First-principles data

Compound; Space group; Case; Theory; Remark; Result
C4H16Fe3N4Se4; C2/c, No. 15; -; r2SCAN+rVV10; -; "average Bader volume of N 12.4 Å³; average Bader volume of H 4.9 Å³; average Bader volume of Fe 12.2 Å³; average Bader volume of C 7.6 Å³; average Bader volume of Se 34.0 Å³"
Ruddlesden-Popper Ba2ZrO4; I4/mmm; Zr on Ba's site, in the growth that favours it most; r2SCAN with HSE06 band edges; further charges may be stable; "formation energy at the VBM for charge state +2 -4.87 eV; formation energy at the VBM for charge state +1 -0.60 eV; formation energy at the VBM for charge state 0 3.88 eV"
LiGaAs; P-3m1, No. 164; temperature: 300; r2SCAN; -; κ_L,c(300 K) from DFT (r2SCAN) + phonon BTE 8.70 W/mK
stillwellite-type barium borophosphate; -; -; r2SCAN; -; "m*_DOS (electrons) 0.49 m₀; effective DOS N_c (T = 300 K) 8.7e+18 cm^-3; E_CB2 − E_CB1 0.70 eV; m_h* 2.2 m₀; hole density-of-states effective mass 2.4 m₀; N_v at room temperature 9.6e+19 cm^-3"
KV(SO4)2; C2/m; -; r2SCAN+U; -; "C11 71.5 GPa; C12 32.6 GPa; C13 10.0 GPa; C22 159 GPa; C23 25.5 GPa; C33 49.7 GPa"
Mg2Ir5GaSi2; P4/mbm, No. 127; -; r2SCAN; -; "unscreened intraband plasma energy 4.19 eV; minimum Drude plasma frequency over polarization directions 2.83 eV; energy of the lowest plasmon mode 20.64 eV; Q_LSP (−ε′/ε″) at 633 nm 0.11; solar-weighted absorptance of an optically thick sample 42 %"
Ba2Cu3RhF12; R-3m; -; r2SCAN+U; -; "mean net atomic charge of Ba from Bader analysis 1.77 e; mean net atomic charge of Cu from Bader analysis 1.14 e; mean net atomic charge of Rh from Bader analysis 1.59 e; mean net atomic charge of F from Bader analysis -0.71 e"
Na2Bi5AuO11; P4/mbm, No. 127; -; r2SCAN; -; effective mass of electrons 0.51 m₀
SrMg2PtSi; I4mm, No. 107; -; r2SCAN; -; "R(450 nm) 56 %; R(550 nm) 56 %; R(633 nm) 56 %; R(650 nm) 55 %"
RbSr3Pt8; R3m, No. 160; -; r2SCAN; -; "degree of elongation of the equilibrium particle shape 1; ECS flatness 1.226; percentage of total facet area from the dominant form in the equilibrium morphology 26 %; area-weighted mean surface energy from the Wulff construction 1.01 J/m2; energy of formation for a particle 5 nanometres in size -0.613 eV atom⁻¹; equilibrium morphology sphericity 0.94"
Cd3BeTe4; I-42m, No. 121; temperature: 300; r2SCAN; -; κ_L,c(300 K) from DFT (r2SCAN) + phonon BTE 3.81 W/mK
RbNa7Co2O6; C2/m, No. 12; -; r2SCAN+U; -; "√⟨u_a²⟩ of Co at 298 K 0.107 Å; square root of the b-axis mean-square displacement of Co at 298 K 0.100 Å; root mean square atomic displacement (Co, ∥ c, 298 K) 0.088 Å; √⟨u_a²⟩ of O at 298 K 0.116 Å; square root of the b-axis mean-square displacement of O at 298 K 0.116 Å; root mean square atomic displacement (O, ∥ c, 298 K) 0.110 Å"
C4H18Cl2CuN10O2; P-1, No. 2; -; HSE06; -; maximum magnitude of the atomic-sphere moment μ(Cu) 0.71 μB
Tl2Hg2PaI6; C2/m, No. 12; -; r2SCAN+rVV10 shifted to the HSE06 gap; -; "computed blueshift of the absorption onset from the bandgap 0.92 eV; photon energy hν at the 10 per micron onset of direct absorption 4.31 eV; linear absorption coefficient (direct transitions, 589 nm) 0.00 per μm; ideal solar cell efficiency for a 0.5 μm thick absorber with direct absorption only 1.2 %"
La3Pd20Ge6; Fm-3m; -; r2SCAN; -; "orbital-resolved DOS at E_F for La 5d (eV⁻¹ per La atom) 0.45; orbital-resolved DOS at E_F for La 4f (eV⁻¹ per La atom) 0.044; orbital-resolved DOS at E_F for Pd 4d (eV⁻¹ per Pd atom) 0.21; orbital-resolved DOS at E_F for Ge 4s (eV⁻¹ per Ge atom) 0.025; orbital-resolved DOS at E_F for Ge 4p (eV⁻¹ per Ge atom) 0.45"
K4HgCdAsP; R3m, No. 160; -; r2SCAN; -; bulk modulus K 18 GPa